According to DFT (LDA), rhombohedral KO$_3$Br in No. 160 (+3.6% biaxial strain in the (0001) plane, other dimensions held) has a computed direct band gap of 3.268 eV.

According to DFT-PBE, tetragonal InBN$_2$ in No. 115 (-0.5% biaxial strain in the (001) plane) has a computed direct band gap of 0.660 eV.

According to GW (G0W0@PBEsol), CaMg2Bi2 in P-3m1 has a computed direct band gap of 1.034 eV.

At the PBEsol0 level, cubic copper monochloride in No. 216 (on the lattice of CuBr) shows a computed direct band gap of 2.165 eV. As measured, unstrained CuCl (F-43m) has a band gap of 3.4 eV (direct).

According to GW (G0W0@PBE), zinc monoselenide (+2.25% biaxial strain in the (001) plane) has a computed direct band gap of 2.174 eV. Measurements on unstrained ZnSe (F-43m) find a band gap of 2.6 eV (0 K).

At the DFT-PBE level, wurtzite MgSe in P63mc shows a computed direct band gap of 2.554 eV. When MgSe (zincblende, F-43m) is measured, the band gap is 4.0 eV.

At the DFT (LDA) level, the (001) facet of rock-salt stannous telluride (16.0 Å film) shows a computed direct band gap of 0.188 eV. Experimentally, bulk SnTe (rock-salt, Fm-3m) has a band gap of 0.3 eV (0 K, direct).

At the DFT-PBEsol level, gallium monophosphide shows a computed direct band gap of 1.801 eV. Experiment gives GaP (F-43m) a smallest direct gap of 2.77 eV (E0 transition).